First-principles data

* GaAl5P6 (R3, No. 146), neutral vacant P site (site 2 of 4), 48-atom cell: r2SCAN net spin magnetisation per cell 1 Bohr magnetons, maximum atom-resolved spin moment 0.193 Bohr magnetons
* Ga4S4TeSe (Imm2): MACE-MPA-0+D3(BJ) (machine-learned potential) softest optical mode frequency at q = 0 (negative if unstable) 47.78 cm^-1
* ScSb2S4Br (C2/m, No. 12): HSE06 calculated single-layer band gap 2.28 eV
* Y3ScO6 (R-3): r2SCAN Fröhlich effective mass for holes 3.9 m_0, electron Fröhlich mass 0.62 m_0